DFT results

RbLaPuCl6 [P-31c] by r2SCAN+rVV10 -> magnetic moment 6.00 μB per formula unit